Compound; Space group; Functional; Unscreened plasma energy of free electrons [eV]; Least unscreened plasma energy over polarisations [eV]; Lowest plasmon [eV]; Plasmonic quality −ε1/ε2 at 633 nm; Sunlight absorbed by an opaque piece [%]; Daylight through a 10 nm film [%]
Sc3Ni2Ag; #123; r2SCAN; 5.40; 4.52; 12.17; 0.21; 40; 49